DFT results

orthorhombic Ag1 La5 Te4 (space group Immm)
functional: r²SCAN+rVV10
elastic constant C11: 91.6 GPa
elastic constant C12: 14.6 GPa
elastic constant C13: 65.6 GPa
elastic constant C22: 144 GPa
elastic constant C23: 16.7 GPa
elastic constant C33: 90.1 GPa

monoclinic Al1 Fe1 Ga2 Ir2 Zr3 (space group Cm)
functional: r2SCAN
elastic constant C46: -0.1 GPa

Ba5As2O2 (space group Fmmm)
functional: r²SCAN+rVV10
elastic constant C44: 17.2 GPa
elastic constant C55: 17.6 GPa
elastic constant C66: 1.7 GPa

NaClO4·2H2O (space group P-1)
functional: r²SCAN+rVV10
elastic constant C44: 7.0 GPa
elastic constant C55: 3.3 GPa
elastic constant C66: 12.4 GPa
elastic constant C14: 1.1 GPa
elastic constant C15: -3.1 GPa
elastic constant C16: 0.6 GPa

Sr3N2 (space group Ia-3)
functional: r2SCAN
elastic constant C11: 89.2 GPa
elastic constant C12: 37.6 GPa
elastic constant C44: 22.4 GPa

triclinic Ni1 O3 Ti1 (space group P1)
functional: r²SCAN+U
elastic constant C44: 90.1 GPa
elastic constant C55: 84.0 GPa
elastic constant C66: 94.1 GPa
elastic constant C14: -1.1 GPa
elastic constant C15: -4.5 GPa
elastic constant C16: -10.1 GPa

rhombohedral Ba1 Ca1 S2 (space group R-3m)
functional: r²SCAN+rVV10
elastic constant C11: 89.9 GPa
elastic constant C12: 29.6 GPa
elastic constant C13: 37.1 GPa
elastic constant C33: 92.4 GPa
elastic constant C44: 41.7 GPa
elastic constant C14: 10.9 GPa

Sc3IrAl3Ge2 (space group P-62m)
functional: r2SCAN
elastic constant C11: 207 GPa
elastic constant C12: 56.5 GPa
elastic constant C13: 71.5 GPa
elastic constant C33: 229 GPa
elastic constant C44: 103 GPa